{"compound": "rhombohedral Ca4Pt3", "space_group": "R-3m", "method": "DFT (r2SCAN)", "L* (CIELAB colour)": 78, "a* value": -1, "CIE b*": -6, "C* value in CIELAB color space": 6}
{"compound": "a-Ca0.6Zr0.4O1.02N0.25/GaN interface", "method": "dielectric-dependent PBE0", "remark": "a learned potential made the glass", "calculated band gap of the dielectric [eV]": 4.21}
{"compound": "monoclinic Gd3CI3", "space_group": "P21/m", "method": "r²SCAN+rVV10", "elastic tensor component C11 [GPa]": 69.3, "elastic tensor component C12 [GPa]": 26.7, "elastic tensor component C13 [GPa]": 17.0, "elastic tensor component C22 [GPa]": 96.9, "elastic tensor component C23 [GPa]": 9.7, "elastic tensor component C33 [GPa]": 60.2}
{"compound": "tetragonal Ga2SiTe", "space_group": "I-42d", "system": "neutral Te monovacancy, Te-rich", "method": "DFT (r2SCAN)", "ΔEf [eV]": 3.34}
{"compound": "epsilon-tantalum nitride", "space_group": "P-62m", "method": "DFT (r2SCAN)", "shear modulus of elasticity [GPa]": 199, "modulus of elasticity [GPa]": 497, "observed": "Young's modulus = 575.65 GPa (ε, 293 K)"}
{"compound": "tetragonal ScCd2Sn", "space_group": "P4/mmm", "method": "DFT (r2SCAN)", "resistivity–mean free path product along the worst axis [×10⁻¹⁶ Ω m²]": 18.5}
{"compound": "CrZrTaC3", "space_group": "Imm2", "method": "DFT (r2SCAN)", "unit-cell edge length a [angstrom]": 3.187, "b-axis length [angstrom]": 4.509, "c lattice constant [angstrom]": 9.410, "volumetric mass density [g/cm³]": 8.846, "mean nearest-neighbor separation [angstrom]": 2.203}
{"compound": "monoclinic K3La2BiTe6", "space_group": "C2/m", "method": "r²SCAN+rVV10", "electric field gradient Vzz at La [×10²¹ V/m²]": 2.11, "ηQ(La)": 0.03, "La quadrupolar coupling constant CQ (absolute value) [MHz]": 10.5, "highest nuclear quadrupole resonance frequency of lanthanum [MHz]": 2.26, "electric field gradient Vzz at Bi [×10²¹ V/m²]": -8.00, "ηQ(Bi)": 0.03}